Task: estimate the PBEsol result for rocksalt ScAs in Fm-3m, cubic (biaxial ε∥ = -1.2%, (001) plane).
Answer: N(E) within ~0.2 eV of EF 0.138 states/eV per atom, unscreened plasma energy averaged over polarisation directions 3.234 eV, Drude plasma frequency for light polarized in the basal plane 3.254 eV, unscreened plasma frequency along c 3.193 eV, direction-averaged resistivity scaling figure of merit (ρ0λ) 35.51 10⁻¹⁶ Ω m² and ρ0λ within the basal plane 35.10 10⁻¹⁶ Ω m²

Q: What does r2SCAN give for intermetallic TaCo2Al in P4/mmm, tetragonal?
A: The N(E) within ~0.2 eV of EF is 0.647 states/eV per atom, the mean magnitude of the group velocity on the Fermi surface is 4.033 10⁵ m/s, the VRH shear modulus G is 105.7 GPa, the E_Hill is 273.2 GPa, the C11 is 344.4 GPa and the C12 is 162.5 GPa.

Task: estimate the r2SCAN result for intermetallic NbGa3 in I4/mmm, tetragonal (in the NbAl3 lattice).
Answer: N(E) within ~0.2 eV of EF 0.134 states/eV per atom

Task: estimate the revPBE+SOC result for SrIn4 in I4/mmm.
Answer: N(E) within ~0.2 eV of EF 0.286 states/eV per atom

Q: What does PBE give for the (110) surface of rock-salt TiN in Fm-3m (6.0 Å film)?
A: The N(E) within ~0.2 eV of EF is 0.524 states/eV per atom.

Task: estimate the PBEsol result for intermetallic RuIrAlCu in P3m1, trigonal.
Answer: N(E) within ~0.2 eV of EF 0.648 states/eV per atom, mean magnitude of the group velocity on the Fermi surface 3.761 10⁵ m/s, VRH shear modulus G 109.6 GPa, E_Hill 282.8 GPa, C11 393.4 GPa and C12 143.0 GPa

Q: What does r2SCAN give for ScAuGe (scandium gold germanide) in P63mc, hexagonal (biaxial ε∥ = +1%, (0001) plane) (remark: doubtful)?
A: The N(E) within ~0.2 eV of EF is 0.137 states/eV per atom.

Q: What does LDA give for Ge2Ga2Te5 in P-3m1 (-2% biaxial strain in the (0001) plane) (remark: doubtful)?
A: The N(E) within ~0.2 eV of EF is 0.419 states/eV per atom and the E_strained − E_unstrained is 6.397 meV atom⁻¹.

Task: estimate the PBEsol result for intermetallic TiMo2Al in P4/mmm, tetragonal.
Answer: N(E) within ~0.2 eV of EF 0.702 states/eV per atom, mean magnitude of the group velocity on the Fermi surface 3.891 10⁵ m/s, VRH shear modulus G 76.86 GPa, E_Hill 200.2 GPa, C11 242.6 GPa and C12 145.4 GPa

Task: estimate the PBEsol result for D022 Al3Nb (P = 5 GPa).
Answer: N(E) within ~0.2 eV of EF 0.126 states/eV per atom, unscreened plasma energy averaged over polarisation directions 1.689 eV, Drude plasma frequency for light polarized in the basal plane 1.661 eV, unscreened plasma frequency along c 1.742 eV, direction-averaged resistivity scaling figure of merit (ρ0λ) 81.61 10⁻¹⁶ Ω m² and ρ0λ within the basal plane 82.97 10⁻¹⁶ Ω m²

Q: What does revPBE give for intermetallic TiWNi4 (100) in C2/m, monoclinic (15.4-Å-thick slab)?
A: The N(E) within ~0.2 eV of EF is 0.831 states/eV per atom.

Task: estimate the r2SCAN result for Ta2HfC3 in I4/mmm (on the lattice of Ta2NbC3).
Answer: N(E) within ~0.2 eV of EF 0.266 states/eV per atom, unscreened plasma energy averaged over polarisation directions 7.043 eV, Drude plasma frequency for light polarized in the basal plane 6.910 eV, unscreened plasma frequency along c 7.301 eV, direction-averaged resistivity scaling figure of merit (ρ0λ) 9.064 10⁻¹⁶ Ω m² and ρ0λ within the basal plane 9.334 10⁻¹⁶ Ω m²